Calculated properties

r²SCAN gives a neutral Hf<sub>i</sub> center in ZnHf<sub>5</sub> (P4/mmm, No. 123) (24-atom cell) a maximum atomic displacement in the host lattice of 2.516 Å. r²SCAN gives a neutral Ag interstitial in 4H-SiC (P63mc) (72-atom cell) a maximum atomic displacement in the host lattice of 0.190 Å. r²SCAN+rVV10 gives the neutral vanadium self-interstitial in VMo<sub>3</sub>Te<sub>8</sub> (Pmm2, No. 25) (24-atom cell) (remark: doubtful: the result may have an error that comes from the set-up or the analysis) a maximum atomic displacement in the host lattice of 1.904 Å. r²SCAN predicts that a neutral Li<sub>i</sub> center in VHfO<sub>4</sub> (P2/c, No. 13) (24-atom cell) has a maximum atomic displacement in the host lattice of 0.157 Å.